Hf2TiNi4Sb4 (I-42m) by r2SCAN+SOC (remark: The undoped crystal's own electrons and holes change the coefficient by 10 μV/K or more up to 10¹⁸ per cm³ at 600 K and up to 10¹⁹ at 900 K, and the second set's often at heavier doping and lower temperature too. Those values hang on the gap, and on giving electrons and holes the same relaxation time. HSE06 gives these bands a gap of 0.73 eV) => undoped thermopower at 300 K with ∇T along a 681 μV K⁻¹, undoped thermopower at 600 K with ∇T along a 231 μV K⁻¹, undoped thermopower at 900 K with ∇T along a 67 μV K⁻¹, c-axis Seebeck coefficient αc (undoped, T = 300 K) -1274 μV K⁻¹, c-axis Seebeck coefficient αc (undoped, T = 600 K) -558 μV K⁻¹, c-axis Seebeck coefficient αc (undoped, T = 900 K) -304 μV K⁻¹
V₂MoCr (Fm3̄m, no. 225) by MACE-MPA-0 (machine-learned potential) => incompressibility 246 GPa
CuMn(PO₄)₂ (P2₁/m, no. 11), at 300 K by r2SCAN+U => 50% quantile of the κL-weighted phonon frequency distribution 70 cm-1, 90% quantile of the κL-weighted phonon frequency distribution 291 cm-1
MgNi₃O₄ (Pm3̄m, no. 221) by HSEsol => calculated Eg (direct) 4.93 eV, ρ 6.21 g/cm³, decomposition energy (negative if stable) -11 meV atom⁻¹
Nb₆Mn₆Si₄BAs (P6̄2m, no. 189) by r2SCAN => incompressibility 161 GPa
Pm-3m MgPd(110) on Pnma Cr3C(010) by r2SCAN+rVV10 => work of separation W_sep 3.54 J m⁻², shortest interatomic distance across the interface 2.42 Å, contact potential difference Φ(film) − Φ(substrate) -0.49 eV
SrBe₃O₄ (P6̄2c, no. 190), H interstitial (Hᵢ), in the growth that favours it most by r2SCAN with HSE06 band edges => defect formation energy at mid-gap 1.41 eV
Mn₃Pt₄Ni (Cmmm, no. 65) by PBEsol => magnetization M 0.00 μB/atom